According to GGA-PBEsol, FrSe2Y [R-3m] (-0.8% uniaxial deformation along [11-20]) has a lowest zone-centre optic mode frequency (negative when imaginary) of 48.57 cm⁻¹.

According to r2SCAN+rVV10, Ba3PbBi6Se13 [P21/m] has a ⟨V_Bader⟩(Ba) of 27.0 Å^3, a ⟨V_Bader⟩(Pb) of 25.5 Å^3, a ⟨V_Bader⟩(Bi) of 24.5 Å^3 and a ⟨V_Bader⟩(Se) of 33.7 Å^3.

At the r²SCAN level, NaTl2IrO6 [R3] shows an abs(m_spin) on Ir (SOC) of 0.75 Bohr magnetons and a total spin moment M_spin with spin–orbit coupling (SOC) of 1.81 μB per formula unit.

At the HSE06+D3(BJ) level, SbScTe3 [Cmc21] shows a calculated minimum direct energy gap of 1.437 eV.

According to r²SCAN, CoTi2Zn2 [I4/mmm] has an optical absorption per unit volume of a small spherical particle in water between 400 and 700 nm of 12 μm²/μm³ and an optical absorption per unit volume of a small spherical particle in water between 700 and 1350 nm of 4.8 μm²/μm³.

According to r²SCAN, B10CrLa2 [Pbam] has a magnitude of C_Q(Cr) of 14.9 MHz and a highest Cr NQR frequency of 7.48 MHz.

According to r²SCAN, DyHg [Pm-3m] has a Dy–Hg nearest-neighbor distance of 3.19 Å.

At the r2SCAN shifted to the HSE06 gap level, Li4PaSe4 [C2/m] shows a refractive index in the long-wavelength limit of 2.01, an ε_∞ of 4.04, a refractive index at 589 nm of 2.08, a long-wavelength birefringence of 0.101, an optical birefringence at 589 nm of 0.121 and a direct absorption onset at α = 1 μm⁻¹ of 2.93 eV.

According to r²SCAN, F8HgLi2Sr [P-1] has a calculated bandgap energy of 0.58 eV.

According to r2SCAN+rVV10, Ag2Cl8RuTl [P2/m] has a Ru–Cl nearest-neighbor distance of 2.35 Å, a Tl–Cl nearest-neighbor distance of 2.57 Å and an Ag–Cl nearest-neighbor distance of 2.64 Å.

According to PBEsol+DMFT, TiCoSi [P4/nmm] (at 5 GPa) has a long-time d-shell moment in the paramagnet (maximum over sites) of 0.174 Bohr magnetons, a maximum equal-time d-shell moment of 1.624 Bohr magnetons and a quasiparticle mass enhancement of 1.248.

According to r²SCAN, AlCrRuZr [F-43m] has an effective density of states in the valence band at 300 K of 7.4e+18 per cm³, a splitting between the top valence band and the next same-spin band of 0.00 eV and a separation of the valence-band edges of the two spin channels of 0.59 eV.

According to r2SCAN+rVV10, the NbS2/single-layer GaTe contact has an energy per unit area to separate the interface into unrelaxed slabs of 0.292 J m⁻², an interlayer spacing at the contact of 3.386 Å, a WF of the contact of 6.292 eV and a vacuum level with the sheet relative to that without it of -1.070 eV.

According to r²SCAN, As4Sc3Zr [Cmmm] has a ⟨V_Bader⟩(Sc) of 11.0 Å^3, a ⟨V_Bader⟩(Zr) of 14.3 Å^3 and a ⟨V_Bader⟩(As) of 28.9 Å^3.

According to r2SCAN+rVV10, C5H8O5 [C2] has a calculated energy gap of the non-polar reference of 1.43 eV.

At the r2SCAN+rVV10 level, the tetragonal FePt(001)/monoclinic Ga2O3(100) interface shows a d_min (film–substrate) of 2.03 Å and an interfacial dipole energy of 0.62 eV.